Calculated properties

* LaKO2 [R-3m]: hybrid DFT (HSE06) calculated minimum direct energy gap 5.218 eV
* NeCs2PdI6 [Fm-3m]: hybrid DFT (HSE06) calculated energy band gap 0.98 eV
* ordered Ge0.75Si0.25O2 [P2/m]: hybrid DFT (HSE06) calculated largest energy gap near the Fermi level 3.697 eV, calculated electronic gap between occupied and empty levels 3.697 eV
* K2TcI6 [P21/c]: r2SCAN+rVV10 largest altermagnetic band splitting 0.11 eV, average AM spin splitting 0.015 eV, energy of the lowest non-altermagnetic order relative to the lowest altermagnetic order 0.7 meV per magnetic atom